Compound  Space group  Method  Bulk modulus [GPa]
PtSbTi$_{6}$  Pm$\bar{3}$  r2SCAN  142